We ran DFT (r2SCAN) on Ti₉Hf₆RbC₁₂O₆ (P3̄1m) and found that its magnetic moment is 0.00 μB/formula unit.